Calculated properties

LaVO₄ (#125) was studied in r2SCAN meta-GGA, where its cell volume (Z = 2) equals 160.4 Å³. La₂C₂As₄ClF (#6) was studied in PET-OMat-S (machine-learned potential), where its cell volume (Z = 1) equals 257.0 Å³. Within r2SCAN meta-GGA, Sr2TiRuO6 (P4/mmm) is found to have a cell volume (Z = 1) of 120.4 Å³. Within PET-OMAD-S (machine-learned potential), kotulskite (PdTe) is found to have a cell volume of 84.55 Å³, a number of formula units Z of 2 and a volume per atom of 21.14 Å³. TiRuGe (#129) was studied in DFT (PBEsol), where its cell volume (Z = 2) equals 94.34 Å³. Within DFT (PBE), Ac₂Pt₂Bi (#127) is found to have a cell volume (10 atoms) of 279.9 Å³ and a volume per atom of 27.99 Å³. CdAsP (#5) was studied in PET-MAD-S 1.6 (machine-learned potential), where its cell volume (Z = 4) equals 288.3 Å³. cubic CsPbBr3 (Pm-3m) was studied in r2SCAN meta-GGA, where its cell volume (Z = 1) equals 209.2 Å³. TiAg2Au (I4/mmm) was studied in WC, where its cell volume (8 atoms) equals 132.4 Å³. FeNb₄S₈ (#194) was studied in r2SCAN meta-GGA, where its cell volume (Z = 2) equals 472.2 Å³ and its volume per atom equals 18.16 Å³. KNiIn4 (Cmcm) was studied in r2SCAN meta-GGA, where its cell volume (Z = 4) equals 577.9 Å³. Ag6BiPO8 (R3) was studied in DFT (PBEsol), where its cell volume (hexagonal axes, Z = 3) equals 667.7 Å³ and its volume per atom equals 13.91 Å³. Within MACE-MPA-0 (machine-learned potential), pyrite-type RhTe₂ is found to have a cell volume (Z = 4) of 277.1 Å³ and a volume per atom of 23.09 Å³. CaZrV2O8 (I-4m2) was studied in PBE0, where its cell volume (Z = 2) equals 300.2 Å³. Mg2Pd5P2 (P4/mmm) was studied in DFT (PBEsol), where its cell volume (9 atoms) equals 135.6 Å³. 3R-NbS2 (R3m) was studied in r2SCAN+rVV10, where its cell volume (hexagonal axes, 9 atoms) equals 177.6 Å³.